First-principles data

Task: estimate the r²SCAN result for rhombohedral Li3AgU3Se8 (R-3m).
Answer: formation enthalpy -1.35 eV atom⁻¹

Task: estimate the MEAM (force field) result for L12 TiCo3 (Pm-3m) (-2.4% biaxial strain in the (111) plane).
Answer: lowest zone-center optical phonon frequency (negative if imaginary) 172.7 cm^-1

Task: estimate the LDA result for alpha-nitrogen (N).
Answer: conduction-band effective mass 1.26 m_e

Task: estimate the PBEsol result for cubic Ni4SnSiO8 (F-43m).
Answer: conduction-band effective mass 0.64 m_e